Computed values

formula	symmetry	method	unit cell volume [Å³]	number of atoms in the cell	volume per atom [Å³]
perovskite SrIrO3	Pnma	DFT-PBEsol	242.0	20	12.10